DFT results

[r2SCAN meta-GGA] MgTa3Ru4 in Pmmm: 450 nm reflectance = 56 %, 550 nm reflectance = 52 %, 633 nm reflectance = 53 %, 650 nm reflectance = 52 %
[r2SCAN meta-GGA] trigonal Zn3ScY2 in No. 164: 450 nm reflectance = 46 %, 550 nm reflectance = 49 %, 633 nm reflectance = 48 %, 650 nm reflectance = 47 %
[r2SCAN meta-GGA] orthorhombic Ni3Fe4V in No. 71: 450 nm reflectance = 63 %, 550 nm reflectance = 66 %, 633 nm reflectance = 66 %, 650 nm reflectance = 66 %
[r2SCAN meta-GGA] orthorhombic niobium monoboride (NbB) in No. 62: 450 nm reflectance = 47 %, 550 nm reflectance = 51 %, 633 nm reflectance = 55 %, 650 nm reflectance = 55 %
[r2SCAN meta-GGA] Zr2N in I41/amd: 450 nm reflectance = 49 %, 550 nm reflectance = 51 %, 633 nm reflectance = 54 %, 650 nm reflectance = 55 %
[r2SCAN meta-GGA] hexagonal Al3Pd2IrY3 in No. 189: 450 nm reflectance = 41 %, 550 nm reflectance = 48 %, 633 nm reflectance = 50 %, 650 nm reflectance = 51 %
[r2SCAN meta-GGA] monoclinic In2Zn2F7 in No. 12: 450 nm reflectance = 13 %, 550 nm reflectance = 8 %, 633 nm reflectance = 8 %, 650 nm reflectance = 9 %
[r2SCAN meta-GGA] tetragonal Hg2Rh in No. 123: 450 nm reflectance = 33 %, 550 nm reflectance = 40 %, 633 nm reflectance = 49 %, 650 nm reflectance = 51 %